When Ir2Ru2SrBaO12 (No. 5) is calculated with MACE-MPA-0 (machine-learned potential), the volume is 15.2 Å³/atom.